First-principles data

Formula; Symmetry; Functional; Net magnetic moment [μB/formula unit]
orthorhombic Be2GeO4; No. 58; r2SCAN; 0.00